crystal & symmetry & method & result \\
\hline
Sb4 Sr1 Zn4 Zr1 & P2/m & DFT (PBEsol) & unit-cell volume (Z = 1) 241.6 Å³; volume per atom 24.16 Å³ \\
zircon-type HfSiO4 & - & hybrid DFT (HSE06) & unit-cell volume 259.0 Å³; number of atoms in the cell 24; volume per atom 10.79 Å³ \\